Computed values

DFT (r2SCAN) run on AgMg2AlS4 [I-42m] finished: bulk modulus B = 64 GPa
MACE-MPA-0 (machine-learned potential) run on TaIrPdNi [I-4m2] finished: bulk modulus B = 239 GPa
DFT (r2SCAN) run on CuAu2 [I4/mmm] finished: bulk modulus B = 154 GPa
DFT (r2SCAN) run on Ru3Al2Si3 [P-1] finished: bulk modulus B = 198 GPa
DFT (r2SCAN) run on Zr3PtS [Cmcm] finished: bulk modulus B = 141 GPa
DFT (r2SCAN) run on Mn2Cu [Immm] finished: bulk modulus B = 99 GPa
DFT-PBEsol run on WMo2Al [P42/mmc] finished: bulk modulus B = 249 GPa
DFT (r2SCAN) run on Hf6AgC4S4 [P2/m] finished: bulk modulus B = 108 GPa
DFT (r2SCAN) run on HfTi5 [Immm] finished: bulk modulus B = 104 GPa
MACE-MPA-0 (machine-learned potential) run on RuNi8 [I4/mmm] finished: bulk modulus B = 215 GPa
r2SCAN+U run on Be15Cr2O18 [P-31m] finished: bulk modulus B = 212 GPa
DFT (r2SCAN) run on Ag4InF7 [P-1] finished: bulk modulus B = 46 GPa
r2SCAN+rVV10 run on PbTiGe4O12 [P-31m] finished: bulk modulus B = 223 GPa
DFT (r2SCAN) run on Y6ScS8 [Fm-3m] finished: bulk modulus B = 88 GPa
MACE-MPA-0 (machine-learned potential) run on TiMnFePt [F-43m] finished: bulk modulus B = 173 GPa
MACE-MPA-0 (machine-learned potential) run on CaRhP [I41md] finished: bulk modulus B = 94 GPa
DFT-PBEsol run on Hf3ZrCN3 [Pm-3m] finished: bulk modulus B = 273 GPa
DFT-PBEsol run on ordered Zr2Sn0.25Ge0.75 [I4mm] finished: bulk modulus B = 120 GPa
HSE12 run on MgCdZn4Se2Te4 [C222] finished: bulk modulus B = 49 GPa
PET-OMat-S (machine-learned potential) run on LaPdIn2Si [Imm2] finished: bulk modulus B = 73 GPa
DFT-PBEsol run on Bi3ZrIr4O14 [R-3m] finished: bulk modulus B = 216 GPa
DFT (r2SCAN) run on Pd5Pt3 [R-3m] finished: bulk modulus B = 214 GPa
DFT (r2SCAN) run on double perovskite La2MgPtO6 finished: bulk modulus B = 158 GPa
DFT (r2SCAN) run on Hf2Zr4Ti [C2/m] finished: bulk modulus B = 91 GPa
DFT (r2SCAN) run on SrMgPt2Al2 [P-3m1] finished: bulk modulus B = 79 GPa
DFT (r2SCAN) run on Ba6Rh2Pt [P-31m] finished: bulk modulus B = 24 GPa
DFT (r2SCAN) run on Mg3Fe9O15N [R3m] finished: bulk modulus B = 180 GPa
PET-OMAD-S (machine-learned potential) run on delafossite AgAlO2 [R-3m], at 12 GPa finished: bulk modulus B = 221 GPa
DFT (r2SCAN) run on ScAgAuIn [F-43m] finished: bulk modulus B = 107 GPa
DFT (r2SCAN) run on tantalum monosulfide (TaS) [P63/mmc] finished: bulk modulus B = 209 GPa
r2SCAN+rVV10 run on C10H10Li2O8S2 [P21/c] finished: bulk modulus B = 25 GPa
r2SCAN+rVV10 run on CsInTe2 [C2/c] finished: bulk modulus B = 19 GPa